Simulation summary

According to PBE+U, Al1 Co2 In1 O5 (P6$_{3}$/mmc) has a volume of the conventional unit cell (18 atoms) of 212.2 Å³.